Simulation summary

Compound & Space group & Case & Theory & Conduction-band density of states mass from G₀W₀ [m₀] \\
\hline
Pb₃BiAuS₅ & Cm, no. 8 & start: r²SCAN, carriers: electrons & G0W0 from r2SCAN, with spin-orbit coupling where it matters, at 300 K & 0.41 \\